DFT results

compound  symmetry  theory  result
La2PdPtSi4  Amm2  MACE-MPA-0 (machine-learned potential)  unit cell volume (16 atoms) 318.7 Å³
rhombohedral Sb2Te3  R-3m  LDA  unit cell volume (hexagonal axes, 15 atoms) 472.5 Å³; volume per atom 31.50 Å³
ZrGeSi4N8  I-4  PBEsol  unit cell volume 302.0 Å³; number of formula units Z 2; volume per atom 10.79 Å³
SrAg2MgF6  P21/c  r2SCAN  unit cell volume 286.4 Å³; number of formula units Z 2; volume per atom 14.32 Å³
Cs3FeF5  P4/mbm  PBE+U  unit cell volume (18 atoms) 439.6 Å³
Mg3Co2F12  P-42_1m  r2SCAN  unit cell volume 388.6 Å³; number of atoms in the cell 34
PrRhIn5  P4/mmm  r2SCAN  unit cell volume 165.8 Å³; number of formula units Z 1
KCaSb  P4/nmm  r2SCANh  unit cell volume (6 atoms) 234.5 Å³
Ba4InNbO8  C2/m  MACE-MPA-0 (machine-learned potential)  unit cell volume 483.9 Å³; number of atoms in the cell 28
Mn3Hg13S4  C2/m  r2SCAN+rVV10  unit cell volume (Z = 2) 898.0 Å³
Mn2B2H  I4_1/amd  r2SCAN  unit cell volume (20 atoms) 144.0 Å³
PtIn4  P4/mmm  r2SCAN  unit cell volume 124.4 Å³; number of formula units Z 1